Computed values

At the the Bethe-Salpeter equation (on r2SCAN's bands) level, CuORb (Pnma) shows a binding energy of the lowest singlet exciton by the Bethe-Salpeter equation of 0.647 eV, a height of the first bright exciton above the lowest singlet of 108 meV and a height of the lowest singlet exciton above the lowest triplet of 182.7 meV.

At the the Bethe-Salpeter equation (on r2SCAN's bands) level, KO2Sb (C2/c) shows a binding energy of the lowest singlet exciton by the Bethe-Salpeter equation of 0.479 eV, a separation of the lowest singlet from the first that isn't dark of 334 meV and a height of the lowest singlet exciton above the lowest triplet of 272.0 meV.

According to the Bethe-Salpeter equation (on r2SCAN's bands), Li4O3Zn (I-4m2) has a binding energy of the lowest singlet exciton by the Bethe-Salpeter equation of 0.830 eV, a height of the first bright exciton above the lowest singlet of 0.000 meV, a total oscillator strength of the first bright exciton of 3.39 per nm³, a best-polarised oscillator strength of the first bright exciton of 5.1 per nm³ and a height of the lowest singlet exciton above the lowest triplet of 194.9 meV.